Simulation summary

PBEsol+SOC gives Sn3Pb [I-42d] a unit cell volume of 451.0 Å³ and a number of formula units Z of 4.
rev-vdW-DF2 gives fluorite-type lutetium dihydride a unit cell volume of 123.1 Å³ and a number of atoms in the cell of 12.
PET-MAD-S 1.6 (machine-learned potential) gives Rb4AuI2Cl [P-1] a unit cell volume of 716.2 Å³ and a number of atoms in the cell of 16.
rVV10 gives HfZrVS6 [R3] a unit cell volume (hexagonal axes, 27 atoms) of 573.1 Å³.
r²SCAN+D3(BJ)-ATM gives CsLiZrF6 [P312] a unit cell volume of 165.5 Å³ and a number of formula units Z of 1.
OFR2 gives chalcostibite copper antimony disulphide a unit cell volume of 325.8 Å³ and a number of formula units Z of 4.
r²SCAN+rVV10 gives PbMg2Cl6 [P-31m] a unit cell volume of 222.8 Å³ and a number of atoms in the cell of 9.
PBEsol gives KScTe2 [P-3m1] a unit cell volume (Z = 1) of 126.1 Å³.